Computed values

| compound | space group | case | functional | electronic heat capacity coefficient γ [mJ/(mol K²)] |
|---|---|---|---|---|
| B19 TiPt | Pmma | +4.5% uniaxial strain along [001] | PBEsol+DMFT | 5.584 |
| YCuO3 | R-3c | - | PBEsol+DMFT | 4.170 |
| NiS2 (nickel disulfide) | P-3m1 | - | PBEsol+DMFT | 3.459 |
| Ti-Ni compound TiNi8 | I4/mmm | (100)-oriented surface, film thickness 3.7 Å | PBEsol+DMFT | 168.30 |